Calculated properties

Within DFT-HSE06, Li3CoO4 (Cmmm, orthorhombic) (remark: not the ground state) is found to have a volume of the unit cell (Z = 2) of 127.3 Å³ and a volume per atom of 7.956 Å³. Within r²SCAN+U, MgMoO3 (Cc, monoclinic) is found to have a volume of the unit cell (20 atoms) of 218.4 Å³. Within DFT-PBEsol, Ge3Hf3N8 (R-3m, rhombohedral) is found to have a volume of the unit cell (hexagonal axes) of 487.3 Å³, a number of atoms in the cell of 42 and a volume per atom of 11.60 Å³. Within DFT-r2SCAN, NaCrTiS4 (Cm) is found to have a volume of the unit cell (Z = 2) of 285.2 Å³. NbP (niobium phosphide) (I4_1md, tetragonal) was studied in DFT-PBEsol, where its volume of the unit cell equals 124.5 Å³ and its number of atoms in the cell equals 8. Within rVV10, β-MgCl2 (P-3m1) is found to have a volume of the unit cell (3 atoms) of 67.00 Å³ and a volume per atom of 22.33 Å³. U3WN8 (Pm-3m, cubic) was studied in DFT-PBEsol, where its volume of the unit cell (Z = 1) equals 135.6 Å³ and its volume per atom equals 11.30 Å³. Within DFT (LDA), Ge2C (I4_1/amd, tetragonal) is found to have a volume of the unit cell (Z = 4) of 178.3 Å³. Within DFT-r2SCAN, SrLa2ZnO5 (I4/mcm, tetragonal) is found to have a volume of the unit cell of 533.5 Å³ and a number of atoms in the cell of 36. SbTaO4 (Cmmm) was studied in MACE-MPA-0+D3(BJ) (machine-learned potential), where its volume of the unit cell equals 166.1 Å³ and its number of formula units Z equals 2. Ti3CN2 (P4/nmm, tetragonal) was studied in DFT-r2SCAN, where its volume of the unit cell (12 atoms) equals 116.3 Å³. Within DFT-PBE, CaLa2TiO6 (P2_1/c, monoclinic) is found to have a volume of the unit cell (Z = 2) of 278.6 Å³. Within DFT-r2SCAN, MgZnC (F-43m, cubic) is found to have a volume of the unit cell of 144.8 Å³ and a number of atoms in the cell of 12. CuBr (copper(I) bromide) (P6_3/mmc, hexagonal) was studied in DFT (LDA), where its volume of the unit cell equals 78.76 Å³ and its number of atoms in the cell equals 4. Ta2RuAl3 (R-3m, rhombohedral) was studied in LAK, where its volume of the unit cell (hexagonal axes, Z = 3) equals 281.5 Å³ and its volume per atom equals 15.64 Å³. Within DFT-PBEsol, RuOs3GeSn3 (P1, triclinic) is found to have a volume of the unit cell (8 atoms) of 131.8 Å³ and a volume per atom of 16.47 Å³.